compound & method & remark & electron barrier [eV] & hole barrier [eV] \\
\hline
Sb(0001)–monolayer TiS$_3$ interface & r²SCAN+rVV10 with HSE06 band edges & this method failed a lab check: a barrier's change between two contacts, against spectra & 0.264 & 0.851 \\